Simulation summary

LiYHfS4 (No. 74) by r2SCAN shifted to the HSE06 gap -> refractive index at 589 nm (along a) 2.67, refractive index at 589 nm (along b) 2.48, refractive index at 589 nm (along c) 2.58
Pb3GaCl7 (No. 12) by DFT-HSE06 -> calculated least direct gap 4.28 eV, calculated band gap with spin-orbit coupling 3.44 eV, calculated least direct gap with spin-orbit coupling 3.73 eV
ZrTi2Ru3 (No. 123) by DFT-r2SCAN -> states at the Fermi level 0.24 per eV per atom
LaScRuGe2 (No. 119) by DFT-r2SCAN -> field gradient Vzz (Ge) -10.8 ×10²¹ V/m², field gradient's asymmetry (Ge) 0.69, quadrupole coupling size (Ge) 51.0 MHz, highest NQR line (Ge) 8.16 MHz
CaSnB2S6 (R-3), at 300 K by DFT-r2SCAN -> lattice thermal conductivity (a) 2.7 W/(m K), lattice thermal conductivity (b) 2.7 W/(m K), lattice thermal conductivity (c) 2.0 W/(m K)
thorium disilicide (ThSi2) (No. 191) by DFT-r2SCAN -> states at Fermi level with spin-orbit coupling 0.44 per eV per atom
orthorhombic potassium tetrafluoroborate by GW (G₀W₀@r2SCAN) -> calculated least direct gap 13.83 eV, quasiparticle weight at valence top 0.84, quasiparticle weight at conduction bottom 0.92
C13H10N2O2 (No. 2) by r2SCAN+rVV10 -> electron density of states mass 11 m_e, effective density of conduction states at 300 K 9.6e+20 per cm³, distance to the next conduction band 0.00 eV, hole mass 3.4 m_e, hole density of states mass 7.4 m_e, effective density of valence states at 300 K 5e+20 per cm³
HfSnSe2Te2 (No. 12), +2% biaxial strain in the (100) plane, other dimensions held by mBEEF -> density of states within about 0.2 eV of the Fermi level 0.439 states/eV per atom
VSi2 contact to GaN (0001) by r2SCAN with HSE06 band edges (remark: this method failed its lab check) -> electron barrier 1.28 eV, hole barrier 1.87 eV
Ca3HfZrO7 (No. 4) by G₀W₀@r2SCAN (with r2SCAN's spin-orbit coupling added) -> calculated least direct gap by G0W0 with spin-orbit coupling 6.73 eV, calculated excess of the least direct gap over the band gap by G0W0 with spin-orbit coupling 0.08 eV
Ta2Pt3S8 (Pbam) by DFT-r2SCAN -> rms displacement at 298 K (S, a) 0.092 Å, rms displacement at 298 K (S, b) 0.090 Å, rms displacement at 298 K (S, c) 0.086 Å
(1 1 1) Ca2Ta2O6F surface (No. 227), terminated by 3 O, with F beneath by DFT-r2SCAN -> work function 3.40 eV
rock-salt titanium nitride by DFT (LDA) -> calculated band gap 0.00 eV; vs observed: band gap 0 eV (rock-salt (B1), a metal, no gap)
Al5N3PAs (No. 160), at 15 GPa by DFT-r2SCAN -> density of states within about 0.2 eV of the Fermi level 0.125 states/eV per atom
GdPdP (No. 194) by DFT-r2SCAN -> net moment 2.36 μB/atom